DFT results

Formula	Case	Theory	Remark	Effective correlation energy U for charge state +1 [eV]
a-Ga40O60	Ti interstitial, avg. over sites	HSE06 hybrid DFT	this method failed its lab check; a learned potential made the glass; only 1 of 6 sites gave a value	0.64